DFT results

* AsSb₂Te₄ (R3̄m): rev-vdW-DF2 energy of formation -0.03 eV/atom
* Ni₂CuIn₂ (P3m1): DFT (r2SCAN) energy of formation -0.07 eV/atom
* TiPdCuIn (F4̄3m): RPA@r2SCAN energy of formation -0.43 eV/atom
* Ta2Mn3Ir (R-3m): DFT (r2SCAN) energy of formation -0.30 eV/atom